At the r2SCAN+U level, NiGeO3 (space group R-3, rhombohedral) shows a mean phonon frequency (Ni) of 227 cm-1, a mean phonon frequency (Ge) of 286 cm-1 and a mean phonon frequency (O) of 504 cm-1.

At the r²SCAN level, BaCu(CO3)F2 (space group Pbcm, orthorhombic) shows a mean phonon frequency (Ba) of 91 cm-1, a mean phonon frequency (Cu) of 211 cm-1, a mean phonon frequency (C) of 1014 cm-1, a mean phonon frequency (O) of 525 cm-1 and a mean phonon frequency (F) of 248 cm-1.

At the r²SCAN level, NiCu3 (space group Cmmm, orthorhombic) shows a mean phonon frequency (Ni) of 194 cm-1 and a mean phonon frequency (Cu) of 183 cm-1.

According to r2SCAN+rVV10, AgInSnTe4 (space group I-4, tetragonal) has a mean phonon frequency (Ag) of 78 cm-1, a mean phonon frequency (In) of 113 cm-1, a mean phonon frequency (Sn) of 130 cm-1 and a mean phonon frequency (Te) of 101 cm-1.

According to r2SCAN+rVV10, C6H12MnN8O2 (space group C2/c) has a mean phonon frequency (Mn) of 177 cm-1, a mean phonon frequency (C) of 834 cm-1, a mean phonon frequency (O) of 392 cm-1, a mean phonon frequency (N) of 651 cm-1 and a mean phonon frequency (H) of 1633 cm-1.

According to r2SCAN+rVV10, Ga2Te2S (space group Cc) has a mean phonon frequency (Ga) of 165 cm-1, a mean phonon frequency (Te) of 104 cm-1 and a mean phonon frequency (S) of 246 cm-1.

According to r2SCAN+U, GaMoF6 (space group R-3, rhombohedral) has a mean phonon frequency (Ga) of 262 cm-1, a mean phonon frequency (Mo) of 234 cm-1 and a mean phonon frequency (F) of 321 cm-1.

According to r2SCAN+U, kagome-staircase Ni3V2O8 has a mean phonon frequency (Ni) of 220 cm-1, a mean phonon frequency (V) of 411 cm-1 and a mean phonon frequency (O) of 455 cm-1.

At the r2SCAN+U level, LaFeTeO6 (space group P-31c, trigonal) shows a mean phonon frequency (La) of 116 cm-1, a mean phonon frequency (Fe) of 257 cm-1, a mean phonon frequency (Te) of 256 cm-1 and a mean phonon frequency (O) of 440 cm-1.

At the r2SCAN+U+rVV10 level, Cs4Bi2MnCl12 (space group R-3m) shows a mean phonon frequency (Cs) of 48 cm-1, a mean phonon frequency (Bi) of 91 cm-1, a mean phonon frequency (Mn) of 159 cm-1 and a mean phonon frequency (Cl) of 134 cm-1.

At the r²SCAN level, Fr4RbHg3F12 (space group Im-3m) shows a mean phonon frequency of 135 cm-1, a Debye temperature of the mean phonon frequency of 260 K, a widest phonon gap of 34 cm-1, a zero point energy of 25.2 meV/atom and an isochoric specific heat at 298 K of 0.262 J/(g K).

At the r2SCAN+U level, FeAs3O9 (space group Cc, monoclinic) shows a mean phonon frequency (Fe) of 242 cm-1, a mean phonon frequency (As) of 324 cm-1 and a mean phonon frequency (O) of 463 cm-1.

At the r²SCAN level, kesterite Cu2BeSnSe4 shows a mean phonon frequency (Cu) of 117 cm-1, a mean phonon frequency (Be) of 435 cm-1, a mean phonon frequency (Sn) of 140 cm-1 and a mean phonon frequency (Se) of 158 cm-1.

At the r²SCAN level, gasparite-(La) (LaAsO4) shows a mean phonon frequency (La) of 129 cm-1, a mean phonon frequency (As) of 333 cm-1 and a mean phonon frequency (O) of 441 cm-1.

At the r2SCAN+rVV10 level, Cu2MnSnTe4 (space group I-42m, tetragonal) shows a mean phonon frequency of 122 cm-1, a Debye temperature of the mean phonon frequency of 234 K, a widest phonon gap of 9 cm-1, a zero point energy of 22.7 meV/atom and an isochoric specific heat at 298 K of 0.238 J/(g K).

According to r²SCAN, ordered Ba0.5Sr1.5Ge (space group Pmc2_1, orthorhombic) has a mean phonon frequency (Ba) of 69 cm-1, a mean phonon frequency (Sr) of 96 cm-1 and a mean phonon frequency (Ge) of 109 cm-1.

At the r2SCAN+rVV10 level, CaGeSe2 (space group Pmn2_1, orthorhombic) shows a mean phonon frequency (Ca) of 182 cm-1, a mean phonon frequency (Ge) of 105 cm-1 and a mean phonon frequency (Se) of 122 cm-1.

At the r²SCAN level, CaMg2Al2N4 (space group Cm, monoclinic) shows a mean phonon frequency (Ca) of 197 cm-1, a mean phonon frequency (Mg) of 354 cm-1, a mean phonon frequency (Al) of 424 cm-1 and a mean phonon frequency (N) of 526 cm-1.

At the r²SCAN level, Cu2MgSnSe4 (space group I-42m, tetragonal) shows a mean phonon frequency of 150 cm-1, a Debye temperature of the mean phonon frequency of 287 K, a widest phonon gap of 33 cm-1, a zero point energy of 27.8 meV/atom and an isochoric specific heat at 298 K of 0.323 J/(g K).

At the r²SCAN level, Ca3Ga4O9 (space group Cmm2, orthorhombic) shows a mean phonon frequency (Ca) of 208 cm-1, a mean phonon frequency (Ga) of 251 cm-1 and a mean phonon frequency (O) of 443 cm-1.

At the r²SCAN level, CaAl2Se2S2 (space group Cccm, orthorhombic) shows a mean phonon frequency (Ca) of 127 cm-1, a mean phonon frequency (Al) of 323 cm-1, a mean phonon frequency (Se) of 145 cm-1 and a mean phonon frequency (S) of 243 cm-1.

According to r²SCAN, MgP2 (space group Cmce, orthorhombic) has a mean phonon frequency (Mg) of 208 cm-1 and a mean phonon frequency (P) of 278 cm-1.

According to r²SCAN, 4H-ZnSe (space group P63mc) has a mean phonon frequency (Zn) of 147 cm-1 and a mean phonon frequency (Se) of 160 cm-1.

According to r²SCAN, Zr5CuSn3 (space group P63/mcm) has a mean phonon frequency (Zr) of 150 cm-1, a mean phonon frequency (Cu) of 122 cm-1 and a mean phonon frequency (Sn) of 133 cm-1.